Formula & Space group & Method & Density [g/cm³] & Energy above competing phases [meV/atom] & Cohesive energy [eV/atom] \\
\hline
LiCuMnS2 & P4_222, tetragonal & r²SCAN & 3.62 & 71 & 3.82 \\